{"compound": "Ag-Al compound AgAl₃", "space_group": "Cmmm, no. 65", "method": "PBEsol", "lowest optical phonon at the zone centre (negative if imaginary) [cm⁻¹]": 91.11, "mean linear thermal expansion coefficient at 300 K [10⁻⁶/K]": 20.04, "mean Grüneisen parameter at 300 K": 2.337, "heat capacity at constant pressure at 300 K [J/(mol K)]": 97.80, "entropy at 298.15 K [J/(mol K)]": 130.76}
{"compound": "Li8Y", "space_group": "I4/mmm", "system": "element: Y", "method": "a learned potential, harmonic, on a structure that the potential relaxed and DFT didn't", "ratio of the lowest phonon gap's upper edge to its lower (1 if there is no gap) by a learned potential": 1, "zero-point energy by a learned potential [meV per atom]": 38.0, "vibrational entropy at 298 K by a learned potential [J/(mol K)]": 265.5, "mean frequency of Y's vibrations by a learned potential [cm⁻¹]": 87}
{"compound": "perovskite KMgF3", "space_group": "Pm-3m", "method": "PET-OMAD-S (machine-learned potential)", "lowest optical phonon at the zone centre (negative if imaginary) [cm⁻¹]": 139.4, "mean linear thermal expansion coefficient at 300 K [10⁻⁶/K]": 18.40, "mean Grüneisen parameter at 300 K": 1.411, "heat capacity at constant pressure at 300 K [J/(mol K)]": 110.75, "entropy at 298.15 K [J/(mol K)]": 125.95, "experimental value": "Grüneisen parameter 1.83 (thermodynamic, from αK_T/ρC_V)"}
{"compound": "CsCl-type ScRu", "method": "PET-OMAD-S (machine-learned potential)", "mean linear thermal expansion coefficient at 300 K [10⁻⁶/K]": 8.993, "mean Grüneisen parameter at 300 K": 1.555, "heat capacity at constant pressure at 300 K [J/(mol K)]": 47.28, "entropy at 298.15 K [J/(mol K)]": 62.12}